Compound & Symmetry & System & Functional & Mean κ_lat at room temperature obtained by solving the phonon Boltzmann equation with r2SCAN force constants [W/m·K] & Minimum over directions of the lattice thermal conductivity κl at room temperature from r2SCAN Boltzmann transport [W/m·K] & Anisotropy factor κ_lat(max)/κ_lat(min) at room temperature from the BTE with the r2SCAN meta-GGA & Mean relative phonon linewidth at room temperature (dispersion-corrected r2SCAN) [%] & off-diagonal share of the phonon thermal conductivity at room temperature (r2SCAN including dispersion interactions) [%] \\
\hline
Hg2ZnTe3 & Imm2 & temperature: 300 & Boltzmann equation in r²SCAN+rVV10 & 0.80 & 0.67 & 1.40 & 5.9 & 9.65 \\